DFT results

YCu₅Zn₇ [Imm2, orthorhombic]
functional: r2SCAN meta-GGA
states at the Fermi level: 0.46 per eV per atom

Hf₅Sn₃Ge [P6₃/mcm, hexagonal]
functional: r2SCAN meta-GGA
states at the Fermi level: 0.41 per eV per atom

SrAg [Pnma, orthorhombic]
functional: r2SCAN meta-GGA
states at the Fermi level: 0.57 per eV per atom

VW₂Ir₃ [Pmmm, orthorhombic]
functional: r2SCAN meta-GGA
states at the Fermi level: 0.57 per eV per atom